DFT results

CdZn7Se8 [F-43m], (210) surface, ending in Se (out of 3 Se) over Se, from the bulk band edges by r2SCAN → E_vac − E_VBM 6.37 eV
Mg2MnWO6 [R3] by r²SCAN+U → maximum integrated spin magnetization within an atomic sphere 4.10 Bohr magnetons
Lu2Pd2O7 [#227] by r2SCAN → mean Bader charge on lutetium atoms 2.25 e, mean Bader charge on palladium atoms 1.52 e, mean Bader charge on oxygen atoms -1.08 e
HfV2Te4 [#8] by MVS → theoretical Eg 0.26 eV
CsSrSb [P4/nmm] by HSE06+D3 → theoretical Eg 2.17 eV
Ba2Pt2Sn [#15] by r2SCAN → CIELAB lightness 77, a* (CIELAB colour) -4, b* coordinate in CIELAB colour space 10, C*ab 11
Nb6W5Fe [#71] by r2SCAN → V/N 16.5 A^3/atom
Hf2Sn2S5Se3 [#6], neutral Sn on the S site (site 2 of 5), 24-atom supercell, referenced to the pure elements by optB86b-vdW (remark: doubtful: it includes the strain energy of another functional's geometry) → E_form 3.44 eV
cubic calcium fluoride by r2SCAN → ωLO,max 476 cm-1; vs lab value: zone-centre LO phonon 482 cm⁻¹ (fluorite, F1u mode, infrared)
Ba8Ag2In [C2/m] by r2SCAN → n(In 5p) per atom summed over filled states 3.5, mean energy of the filled indium 5p states measured from the Fermi level -0.77 eV
CsMnI3 (cesium manganese iodide) [#194] by r²SCAN+U+rVV10 → DOS effective mass md* of the conduction band 1.2 m_e, effective density of states in the conduction band at 300 K 3.4e+19 cm⁻³, energy separation to the next conduction band of the same spin 0.01 eV, effective hole mass 1.9 m_e, mh* (DOS) 4.4 m_e, valence band effective density of states Nv at 300 K 2.3e+20 cm⁻³
YZr3Al8 [P3m1], spin-orbit: if heavy by r²SCAN with the coupling to phonons → γ (r2SCAN, with SOC correction if any) 13.59 mJ/(mol K²)
LaScPt2Zn [F222] by r2SCAN → V/N 20.8 A^3/atom
P2WO6 [#12] by PET-MAD-S 1.6 (machine-learned potential) → lowest zone-centre optic mode frequency (negative when imaginary) -344.2 cm-1
AgAuGa [P-6m2] by r2SCAN → DOS at the Fermi level 0.30 per eV per atom
scheelite-type SrMoO4 [I41/a], Li on Sr's site by HSE06 → charge-state transition level (+/−) referenced to the VBM 1.07 eV, charge-state transition level (+/−) under the CBM 4.17 eV
Sn4Se3Te, 2D form, +0.75% in-plane biaxial strain by r2SCAN → reciprocal of the direction-averaged inverse hole effective mass 0.248 m_e, total energy per atom referenced to zero strain 0.697 meV/atom, mean in-plane stress (σxx + σyy)/2 (negative in compression) 0.330 N/m
Ca7Ge2NbN9 [#11] by r2SCAN → formation enthalpy -1.10 eV atom⁻¹
ScTiV2O6 [R3] by r²SCAN+U → n(O 2p) per atom summed over filled states 5.0, VBM-referenced center of mass of the occupied O 2p partial DOS -4.99 eV
(010) M-type gadolinium tantalate surface [#15], against: SiC by r2SCAN → surface ionisation energy I at the semilocal level 7.71 eV, surface EA (semi-local DFT) 3.14 eV
HfFeAs [#62] by r2SCAN → n(Hf 5d) per atom summed over filled states 3.4, mean energy of the filled hafnium 5d states measured from the Fermi level -3.13 eV, n(Fe 3d) per atom summed over filled states 6.8, mean energy of the filled iron 3d states measured from the Fermi level -2.81 eV, n(As 4s) per atom summed over filled states 1.4, mean energy of the filled arsenic 4s states measured from the Fermi level -12.96 eV
Sc2CoIr [#123] by r2SCAN → reflectance trough wavelength 530 nm, reflectance R(λ_dip) 41 %
C4H8Br4O2Sn [#60] by r²SCAN+rVV10 → electron effective mass m* 0.82 m_e
SrCaS6 [C2], holes by HSE06 with spin–orbit coupling → 600 K Seebeck coefficient when doped to 1e+18 carriers per cubic centimeter 552 uV/K, 600 K Seebeck coefficient when doped to 1e+19 carriers per cubic centimeter 355 uV/K, 600 K Seebeck coefficient when doped to 1e+20 carriers per cubic centimeter 171 uV/K, 600 K Seebeck coefficient when doped to 1e+21 carriers per cubic centimeter 52 uV/K
CsSnI2Br perovskite [#123] by r²SCAN+rVV10 → VBM-referenced center of mass of the occupied I 5p partial DOS -3.36 eV, n(Br 4p) per atom summed over filled states 5.5, VBM-referenced center of mass of the occupied Br 4p partial DOS -3.76 eV
Ti2Ga3–ZnTe (001) interface by r²SCAN with HSE06 band edges (remark: this method failed its lab check) → electron Schottky barrier 1.45 eV, hole Schottky barrier 0.51 eV
stannite Cu2CdSiTe4 [I-42m], +1.5% biaxial strain in the (001) plane, other dimensions held by evGW@r²SCAN → theoretical lowest direct band-gap energy E_dir 1.030 eV
RhGeTe3 [#148] by r²SCAN+rVV10 → mean force-constant self-term for Rh 190 N/m, mean force-constant self-term for Ge 181 N/m, mean force-constant self-term for Te 126 N/m
Ti3V3C4Si2 [#156] by PET-OMAD-S (machine-learned potential) → bulk modulus B0 201 GPa
Zr2Ti3Rh [#166] by r2SCAN → formation enthalpy -0.37 eV atom⁻¹
Sr3Ga2Al4 [#187] by r2SCAN → worst-axis resistivity scaling figure of merit ρ0 × λ 133 ×10⁻¹⁶ Ω m², spin polarisation of the current 16 %
Sc2Au [#139] by MS1 → optical reflectance for 589 nm light 52.83 %, index of refraction at 589 nm 1.584, imaginary refractive index (589 nm) 2.599, index of refraction at 193 nm 1.760, imaginary refractive index (193 nm) 2.320